Computed values

KAgC2 in P4/mmm by PBEsol (remark: doubtful: it relaxed to a cell whose proportions differ from the given one's by over 8%) => unit cell volume (Z = 1) 93.94 Å³, volume per atom 23.49 Å³